Computed values

ZrO2 (space group P42/nmc), Cl on O's site / r2SCAN with HSE06 band edges (remark: further charges may be stable) / luminescence band width at 300 K for capture of a hole by the defect with charge 0 0.64 eV
Na3OsO5 (space group P3121, trigonal) / HSE06 / electronic dielectric constant 3.16 / real part of the refractive index 1.78 / linear birefringence 0.011 / below-bandgap Fresnel reflectance 0.079 / electronic polarizability 11.7 Å³ per formula unit
Np2TcIr3P4 (space group P-4m2, tetragonal) / r2SCAN / free-carrier plasma frequency 2.75 eV / root-mean-square Fermi velocity 3.76 ×10⁵ m/s / λ × ρ_0 26.5 ×10⁻¹⁶ Ω m² / minimum plasma frequency 1.33 eV / ħω_p (max) 3.23 eV / resistivity × MFP along the best axis 19.6 ×10⁻¹⁶ Ω m²
C16H21NO2 (space group P21, monoclinic) / r2SCAN+rVV10 / Bader partial charge averaged over C sites 0.18 e / Bader partial charge averaged over H sites 0.03 e / Bader partial charge averaged over O sites -1.17 e / Bader partial charge averaged over N sites -1.25 e